Simulation summary

Task: estimate the DFT (r2SCAN) result for the calcium tantalum nitride Ca2TaN3 (Cmc21, no. 36).
Answer: elastic stiffness constant C11 172 GPa, elastic stiffness constant C12 99.6 GPa, elastic stiffness constant C13 68.0 GPa, elastic stiffness constant C22 178 GPa, elastic stiffness constant C23 81.9 GPa and elastic stiffness constant C33 90.1 GPa

Task: estimate the r2SCAN+SOC result for V3FeRu (C2/m).
Answer: magnetocrystalline anisotropy K 0.13 MJ/m³, E_MAE 0.018 meV per magnetic atom, anisotropy field 1.0 T, κ (magnetic hardness) 1.27, theoretical (BH)_max 20 kJ/m³ and spin magnetization 0.32 T